Computed values

We ran HISS+SOC on a sheet of SnBiSe [P3m1] (2 layers) and found that its theoretical bandgap is 0.0 eV.
We ran DFT-r2SCAN on Y8CAs3Se4 [R-3m] and found that its elastic shear modulus is 57.2 GPa, its Young's modulus is 140 GPa, its Poisson ratio is 0.23, its D_calc is 5.61 g/cm^3, its bulk modulus (K) is 85.0 GPa and its universal elastic anisotropy index is 0.42.